Simulation summary

[r²SCAN] IrPrLi2H8 (P-3m1): average electron effective mass = 0.62 mₑ
[r2SCAN+D3(BJ)] BiCuO2 (Pma2) (remark: doubtful): average electron effective mass = 0.59 mₑ
[GGA-PBEsol] AlLaBaO4 (Imma): average electron effective mass = 0.59 mₑ
[r2SCAN, without spin-orbit coupling, over all directions] TaZrO4 (C2/m): average electron effective mass = 1.17 mₑ
[r2SCAN+U+rVV10] MnCa2Br6 (P-31m): average electron effective mass = 2.40 mₑ
[r2SCAN+rVV10] SbSeBr (Pnma): average electron effective mass = 0.37 mₑ
[r2SCAN+U+rVV10] CrCs2Cl4F2 (C2/m): average electron effective mass = 9.80 mₑ
[r²SCAN] RhLuF6 (Fm-3m): average electron effective mass = 1.60 mₑ
[r²SCAN] Gd3WO6(BO3) (P63): average electron effective mass = 3.00 mₑ
[r²SCAN] IrAsP (P21/c): average electron effective mass = 1.10 mₑ
[HSE] BaCdAsF (P4/nmm), +1.5% uniaxial strain along [001]: average electron effective mass = 0.26 mₑ
[r²SCAN] Cd6ZnHgS6Te2 (P1): average electron effective mass = 0.12 mₑ